According to r2SCAN, Mg15Al (P-6m2) has a DOS at the Fermi level of 0.37 per eV per atom.
At the MACE-MPA-0 (machine-learned potential) level, a neutral zinc-on-magnesium antisite (ZnMg) (site 1 of 2) in ZnSnMg<sub>2</sub>O<sub>4</sub> (Pm) (32-atom supercell, elemental reference states) shows an E<sub>f</sub> of 2.38 eV.
At the r2SCAN level, Ir<sub>4</sub>MgGe<sub>6</sub> (I-42m) shows a resistivity–mean free path product along the worst axis of 143 ×10⁻¹⁶ Ω m².
According to HSE06 + spin-orbit coupling, n-type conduction in SnRhS (P2<sub>1</sub>/c) has a Seebeck coefficient at 900 K and a carrier concentration of 1e+18 cm⁻³ of 196 uV/K, a Seebeck coefficient at 900 K and a carrier concentration of 1e+19 cm⁻³ of 59 uV/K, a Seebeck coefficient at 900 K and a carrier concentration of 1e+20 cm⁻³ of -341 uV/K and a Seebeck coefficient at 900 K and a carrier concentration of 1e+21 cm⁻³ of -189 uV/K.
At the r2SCAN level, MnZnSn4 (I4/mcm) shows a magnetic moment of 0.00 μB per atom.
According to r2SCAN, ordered V<sub>2</sub>Ga<sub>0.5</sub>Al<sub>0.5</sub> (Cmmm) has a V 3d partial density of states at the Fermi level per eV per V atom of 1.09, a Ga 4s partial density of states at the Fermi level per eV per Ga atom of 0.019, a Ga 4p partial density of states at the Fermi level per eV per Ga atom of 0.13 and an Al 3p partial density of states at the Fermi level per eV per Al atom of 0.14.
At the r2SCAN level, BiOF (Pnma) shows a nearest-neighbour Bi–O distance of 2.20 Å and a nearest-neighbour Bi–F distance of 2.47 Å.
According to r2SCAN + spin-orbit coupling, ordered CaTe<sub>0.5</sub>Se<sub>0.25</sub>S<sub>0.25</sub> (P2/m) has a S (undoped, 900 K) of -271 uV/K.
According to r2SCAN, Ga<sub>2</sub>InPd<sub>8</sub> (C2/m) has an unsigned quadrupole coupling constant (QCC) of Ga of 16.1 MHz and a highest nuclear quadrupole resonance frequency of gallium of 8.72 MHz.
According to r2SCAN, Pd<sub>4</sub>CoTi<sub>5</sub> (Pmm2) has a distance between nearest titanium atoms of 2.61 Å, a nearest-neighbour Ti–Co distance of 2.65 Å and a nearest-neighbour Ti–Pd distance of 2.74 Å.
At the r2SCAN level, SrNi2Si (P63/mmc) shows a V<sub>zz</sub>(Sr) of -10.5 ×10²¹ V/m², an asymmetry parameter of the electric field gradient at Sr of 0.00, an unsigned quadrupole coupling constant (QCC) of Sr of 77.2 MHz, a highest nuclear quadrupole resonance frequency of strontium of 12.9 MHz, a V<sub>zz</sub>(Ni) of 4.52 ×10²¹ V/m² and an asymmetry parameter of the electric field gradient at Ni of 0.00.
According to r2SCAN, BaZrWN4 (C2/c) has a magnetic moment of 0.00 μB per atom.
When FeNdO3 (Pnma) is measured, the ordered moment is 4.6 μB (orthorhombic perovskite, for Fe, neutron diffraction). At the rev-vdW-DF2 level, FeNdO<sub>3</sub> (Pnma) (remark: 4f moments left out) shows a Fe spin moment of 3.52 μB.
According to r2SCAN, Ho2Tl3 (P4/m) has a volume of 26.5 Å^3/atom.
At the LDA level, the (100) surface of KNi2Sb2P2 (Immm) (15.7 Å film) shows an average DOS within approximately ±0.2 eV of the Fermi level of 0.472 states/eV per atom.
According to r2SCAN, La<sub>2</sub>SiO<sub>7</sub>C (P-1) (temp. 600 K) has a lattice thermal conductivity (k<sub>L</sub>) of 1.4 W/m·K, a lattice thermal conductivity without isotope scattering of 1.4 W/m·K, a lattice thermal conductivity including grain-boundary scattering (100 nm grains) of 1.3 W/m·K, a lattice thermal diffusivity α<sub>L</sub> of 0.50 mm²/s, a constant-volume volumetric heat capacity ρc_v of 2.79 MJ/(m³ K) and a heat-capacity-weighted mean anharmonic linewidth relative to frequency (%) of 5.0.
At the PET-OMat-S (machine-learned potential) level, Al<sub>2</sub>NiPtIr<sub>2</sub> (P4mm) shows a lowest zone-center optical phonon frequency (negative if imaginary) of 74.05 cm⁻¹.
According to r2SCAN, Hf<sub>2</sub>MgSc<sub>2</sub> (P-3m1) has an imaginary dielectric function ε<sub>2</sub> (interband only) at 3 eV of 11 and an imaginary dielectric function ε<sub>2</sub> (interband only) at 5 eV of 5.8.
According to r2SCAN, Mo<sub>4</sub>W<sub>2</sub>VNb<sub>2</sub> (C2/m) has a real permittivity ε′ at 633 nm of -3.2 and an Im(ε) at 633 nm of 27.
According to r2SCAN with HSE06 band edges, Al on Ti's site in SrTiO3 (P4mm) (remark: By its imaginary polar vibration the perfect crystal would distort at 0 K, and these numbers are for the undistorted form) has a (-/+) level's depth below the conduction band minimum of 2.95 eV.
At the r2SCAN shifted to the HSE06 gap level, Bi6CrO12 (R-3) shows a computed absorption onset relative to the band gap of 0.34 eV, a photon energy at which the direct absorption coefficient reaches 10 μm⁻¹ of 1.53 eV and an ideal solar cell efficiency for a 0.5 μm thick absorber with direct absorption only of 22.8 %.
At the r2SCAN level, Al<sub>7</sub>Ba<sub>2</sub>Si (P-4m2) shows a DOS at the Fermi level of 0.21 per eV per atom.
According to r2SCAN, Sn<sub>2</sub>Zr<sub>2</sub>Sc (P4/mbm) has a Fermi-level DOS including spin-orbit effects of 0.56 per eV per atom.
At the r2SCAN level, Ag<sub>2</sub>SrGeSeS<sub>3</sub> (P1) shows a Frohlich constant for electrons of 1.16, an electron polaron binding energy of 24 meV, an effective mass of the electron polaron of 0.31 mₑ, a Fröhlich polaron coupling constant for holes of 1.50, a hole polaron stabilization energy of 32 meV and a polaron effective mass m<sub>p</sub>* (holes) of 0.56 mₑ.
At the r2SCAN+rVV10 level, a-Ge<sub>0.34</sub>As<sub>0.26</sub>Te<sub>0.09</sub>Se<sub>0.31</sub> (remark: a learned potential made the glass; this method failed its lab check; its conductivities tend to be low) shows a 600 K thermal conductivity by the Allen-Feldman (AF) method of 0.175 W/m·K.
According to DD-RSH-CAM, the magnesium interstitial (Mg<sub>i</sub>) in ZrO<sub>2</sub> (P4<sub>2</sub>/nmc) (remark: further charges may be stable) has a FWHM at 300 K of the luminescence from hole capture by a centre of charge +1 of 0.69 eV.
According to r2SCAN, CeLi<sub>2</sub>Na<sub>2</sub>O<sub>4</sub> (C2/m) has an energy separation ΔE to the next valence band of 0.27 eV.
According to r2SCAN, NiNbAs(210) (Pnma) (top layer As, then Nb) has a mean tensile surface stress (τ<sub>11</sub> + τ<sub>22</sub>)/2 of 3.3 N/m.
According to HSE06, RbCsZn2As2 (P-3m1) has a lowest zone-center optical phonon frequency (negative if imaginary) of 42.27 cm⁻¹.
According to r2SCAN, a substitutional lead impurity at the hafnium site (PbHf) in a-Hf–Si–O (16.7 at.% Hf, 16.7 at.% Si and 66.7 at.% O) (site average) (remark: the same calculation in HSE06 failed its lab check; a learned potential made the glass) has a (0/+) level relative to the valence band maximum of 0.07 eV, an acceptor ionization energy (-/0) of 1.66 eV, a (2-/-) level relative to the valence band maximum of 1.31 eV and a (2-/0) level relative to the valence band maximum of 1.49 eV.
At the r2SCAN level, RbGe (I4<sub>1</sub>/acd) shows a conduction-band effective mass parallel to the ab plane of 0.40 mₑ and an electron m* (∥ c) of 0.51 mₑ.
At the HSE12s level, Hf<sub>3</sub>VS<sub>7</sub>Se (P3m1) shows a magnetic moment of 0.08 μB per atom.